First-principles data

When Sr6Se5S (C2/m) is calculated with r2SCAN+rVV10, the average electron effective mass is 0.40 mₑ.